{"compound": "AlGa3N3Sb", "space_group": "Cm, no. 8", "method": "PET-MAD-S 1.6 (machine-learned potential)", "unit cell volume (16 atoms) [Å³]": 233.6}
{"compound": "zinc-blende ZnSe", "space_group": "F-43m", "method": "PET-MAD-S 1.6 (machine-learned potential)", "unit cell volume [Å³]": 181.8, "number of formula units Z": 4}